Computed values

Crystal & Space group & Theory & Result \\
\hline
Y₆CrBi₂ & P-62m & r²SCAN+rVV10 & conventional cell volume 260.8 Å³; number of atoms in the cell 9; volume per atom 28.98 Å³ \\
half-Heusler LiMgP & F-43m & r²SCANh & conventional cell volume 214.1 Å³; number of atoms in the cell 12; volume per atom 17.84 Å³ \\
α-B2O3 & P3121 & PBE0 & conventional cell volume (Z = 3) 142.5 Å³ \\
LiHg2Si2 & P4/mbm & r²SCAN & conventional cell volume 195.8 Å³; number of atoms in the cell 10 \\
Ti₂GeN & P6₃/mmc & AM05 & conventional cell volume 99.64 Å³; number of formula units Z 2 \\
MgHgSiGeAs₄ & I-4 & r²SCAN & conventional cell volume 389.2 Å³; number of formula units Z 2 \\
SbSe₂ & C2/m & r²SCAN+rVV10 & conventional cell volume 352.3 Å³; number of atoms in the cell 12; volume per atom 29.36 Å³ \\
Ta₃Cu & Pm-3n & r²SCAN & conventional cell volume 132.6 Å³; number of atoms in the cell 8 \\
B₂NP & R3m & GGA-PBE & conventional cell volume (hexagonal axes, Z = 3) 106.5 Å³ \\
HfO2 & C2/m & r²SCAN & conventional cell volume (Z = 8) 347.8 Å³ \\
simple cubic tin & - & PET-OMat-S (machine-learned potential) & conventional cell volume (1 atom) 29.43 Å³ \\
spinel germanium(IV) nitride & - & Hartree-Fock & conventional cell volume 538.3 Å³; number of formula units Z 8; volume per atom 9.613 Å³ \\
W₃Sn & Pm-3n & r²SCAN & conventional cell volume 134.0 Å³; number of atoms in the cell 8 \\
Hf2I3Br3 & P-62m & r²SCAN & conventional cell volume 307.3 Å³; number of atoms in the cell 8; volume per atom 38.41 Å³ \\
hP12-tungsten diboride & - & GGA-PBEsol & conventional cell volume (Z = 4) 108.7 Å³; volume per atom 9.057 Å³ \\
LaHI2 & P63/mmc & vdW-DF & conventional cell volume 261.5 Å³; number of formula units Z 2; volume per atom 32.69 Å³ \\
Pd₇Co & Fm-3m & TM & conventional cell volume (Z = 4) 458.9 Å³; volume per atom 14.34 Å³ \\
B27 titanium monosilicide & - & GGA-PBEsol & conventional cell volume 116.0 Å³; number of formula units Z 4 \\
ZnGa8V7O24 & P-3m1 & HSE & conventional cell volume (40 atoms) 412.4 Å³ \\
Rb₂InGaAs₂O & P1 & SevenNet-l3i5 (machine-learned potential) & conventional cell volume (7 atoms) 194.5 Å³ \\
Mg4Pt2Ag & R-3m & r²SCAN & conventional cell volume (hexagonal axes) 376.5 Å³; number of formula units Z 3 \\
NiBi₂ & C2/m & r²SCAN+rVV10 & conventional cell volume (12 atoms) 281.8 Å³; volume per atom 23.48 Å³ \\
C₁₆H₄I₄N₄ & P-1 & PET-OMAD-S+D3(BJ) (machine-learned potential) & conventional cell volume 388.7 Å³; number of atoms in the cell 28 \\
La₆In₂CN & Fm-3m & PET-OMat-S (machine-learned potential) & conventional cell volume 1122 Å³; number of atoms in the cell 40 \\
AlBN₂ & P3m1 & MACE-MPA-0+D3(BJ) (machine-learned potential) & conventional cell volume 32.46 Å³; number of atoms in the cell 4 \\
AlTiTaO₆ & P4₂nm & r²SCAN & conventional cell volume 186.1 Å³; number of atoms in the cell 18; volume per atom 10.34 Å³ \\
Bi₆WO₁₂ & R-3 & r²SCAN & conventional cell volume (hexagonal axes, Z = 3) 883.9 Å³ \\
Nb3N5 & Cmcm & SevenNet-l3i5 (machine-learned potential) & conventional cell volume (32 atoms) 425.4 Å³ \\
TaNb₅C₃Se₆ & Cm & HSE06+D3(BJ) & conventional cell volume 483.8 Å³; number of formula units Z 2 \\
Ba2FeVO6 & Pmm2 & GGA-PBEsol & conventional cell volume (Z = 1) 122.5 Å³ \\
CuAgAu₂Ga₄O₈ & C2/m & GGA-PBEsol & conventional cell volume (32 atoms) 373.4 Å³; volume per atom 11.67 Å³ \\
HfPt5 & Cmmm & SevenNet-0 (machine-learned potential) & conventional cell volume (12 atoms) 195.8 Å³; volume per atom 16.31 Å³ \\